We ran r2SCAN on BaBiO3 in Pm-3m, no. 221 (under an applied pressure of 2 GPa) and found that its density of states within about 0.2 eV of the Fermi level is 0.150 states/eV per atom, its shear modulus (Hill average) is 66.89 GPa, its Young's modulus (Hill average) is 171.5 GPa, its elastic constant C11 is 251.8 GPa, its elastic constant C12 is 70.91 GPa and its elastic constant C44 is 54.57 GPa.
When Ti2AgN in P4/nmm, no. 129 is calculated with r2SCAN, the shear modulus is 83 GPa and the Young's modulus is 210 GPa.
When BaAg2In2 in I4/mmm, no. 139 is calculated with r2SCAN, the electrons per atom (filled shells, In 5p) is 2.6 and the band centre from the Fermi level (filled shells, In 5p) is -2.16 eV.
We ran r2SCAN+rVV10 on a film of Cm InGa3N4(010) [wurtzite (11-20)] on P63mc InN(10-10) and found that its work of separation is 1.84 J/m², its shortest distance across is 1.57 Å and its interface dipole is -0.04 eV.
We ran r2SCAN with spin–orbit coupling on holes in KNaTeO3·3H2O in P31c, no. 159 and found that its Seebeck coefficient at 900 K (doping 1e+18 per cm³) is 796 μV/K, its Seebeck coefficient at 900 K (doping 1e+19 per cm³) is 598 μV/K, its Seebeck coefficient at 900 K (doping 1e+20 per cm³) is 399 μV/K and its Seebeck coefficient at 900 K (doping 1e+21 per cm³) is 194 μV/K.
When Ta3Cr5 in P4/mmm, no. 123 is calculated with AM05, the volume is 14 Å³/atom.
When Ho on Sb's site in GeSb4S7 in P21/m (site 2e at 0.85 0.25 0.45) is calculated with r2SCAN+rVV10 with HSE06 band edges (remark: further charges may be stable), the zero phonon line (hole capture at charge -2) is 1.20 eV, the relaxation energy (hole capture at charge -2) is 0.42 eV, the mean phonon energy (hole capture at charge -2) is 17 meV, the lower bound on the Huang Rhys factor (hole capture at charge -2) is 24.8, the classical barrier to nonradiative capture (hole capture at charge -2) is 0.36 eV and the emission peak if radiative (hole capture at charge -2) is 0.78 eV.
When stannite Cu2HgSiTe4 in I-42m, no. 121 is calculated with r2SCAN+rVV10, the field gradient Vzz (Te) is 37.3 ×10²¹ V/m² and the field gradient's asymmetry (Te) is 0.63.
We ran r2SCAN+D4 on the (310) face of S in I41/acd, no. 142 and found that its surface ionization energy is 5.8 eV.
When TiTaB2 in Amm2 is calculated with r2SCAN, the density is 9.57 g/cm³, the energy above competing phases is -10 meV/atom, the cohesive energy is 7.14 eV/atom and the states at Fermi level is 0.36 per eV per atom.
We ran r2SCAN on a neutral In monovacancy (VIn) in MgInCrSe4 in Imma, no. 74 and found that its change of the net moment by a vacancy is 0.52 μB.
When Ag3WO3F3 in R3, no. 146 is calculated with r2SCAN (remark: signs depend on the cell's orientation), the ions' part of the Pockels coefficient (r33) is 5.62 pm/V, the ions' part of the Pockels coefficient (r51) is -2.45 pm/V, the ions' part of the Pockels coefficient (r22) is 1.64 pm/V, the ions' part of the Pockels coefficient (r13) is 2.41 pm/V, the ions' part of the Pockels coefficient (r11) is -0.08 pm/V and the ions' part of the Pockels coefficient (r41) is 0.63 pm/V.
When HfWO4 in P-1, no. 2 is calculated with r2SCAN, the volume is 12 Å³/atom.
We ran r2SCAN shifted to the HSE06 gap on NpTi2O6 in C2/m, no. 12 and found that its onset of direct absorption at 1 per μm is 3.49 eV, its calculated onset above band gap is 0.06 eV, its onset of direct absorption at 10 per μm is 4.29 eV, its direct absorption at 589 nm is 0.00 per μm and its efficiency of an ideal solar cell 0.5 μm thick by direct absorption is 1.3 %.
We ran r2SCAN on a neutral O monovacancy (VO) in Ba5Ta2O10 in Cmc21, no. 36 (4a position, fractional coordinates 0, 0.07, 0.13, oxygen-rich environment) (remark: Another defect let the crystal relax to a form that is 3 meV per atom lower, so the crystal is unstable at 0 K) and found that its unrelaxed formation energy is 5.75 eV and its change of net moment is 0.0 μB.
We ran r2SCAN with spin–orbit coupling on electrons in ordered Ga0.875Al0.125As in F-43m, no. 216 and found that its highest power factor over relaxation time (300 K) is 7.1 ×10¹⁰ W/(m K² s), its highest power factor over relaxation time (600 K) is 24 ×10¹⁰ W/(m K² s) and its highest power factor over relaxation time (900 K) is 54 ×10¹⁰ W/(m K² s).